First-principles data

| compound | space group | functional | volume of the unit cell (Z = 2) [Å³] | volume per atom [Å³] |
|---|---|---|---|---|
| tetragonal LiBe$_2$InTe$_4$ | I-4 | r²SCAN+rVV10 | 428.6 | 26.79 |